When BeZnGe2As4 (space group #121) (start: HSE06) is calculated with G0W0 from HSE06, the least direct gap by G0W0 from HSE06 is 1.04 eV and the excess of the least direct gap over the band gap by G0W0 from HSE06 is 0.26 eV.
We ran G0W0 from HSE06 on Ca9Sn3O2 (space group #164) (start: HSE06) and found that its least direct gap by G0W0 from HSE06 is 0.98 eV and its excess of the least direct gap over the band gap by G0W0 from HSE06 is 0.17 eV.